Task: estimate the r2SCAN+U result for Ba2NdMoO6 in P-1.
Answer: bulk modulus 135 GPa

Task: estimate the DFT (PBEsol) result for Al2SbBi in P-4m2 (in the Ga2SbBi lattice).
Answer: bulk modulus 52 GPa

Q: What does GFN1-xTB (tight binding) give for Al6NP5 in Pmm2?
A: The bulk modulus is 71 GPa.

Task: estimate the r2SCAN+rVV10 result for K2SnSe3 in P-1.
Answer: bulk modulus 17 GPa

Q: What does PET-OMat-S (machine-learned potential) give for NdCuP2 in I-4m2?
A: The bulk modulus is 96 GPa.

Q: What does r2SCAN+U+rVV10 give for K2VO(SO4)2 in Cc?
A: The bulk modulus is 40 GPa.

Task: estimate the r2SCAN+U result for NiTi2(PO4)3 in R-3c.
Answer: bulk modulus 146 GPa

Task: estimate the r2SCAN meta-GGA result for MgNb2Pd9 in P4/mmm.
Answer: bulk modulus 184 GPa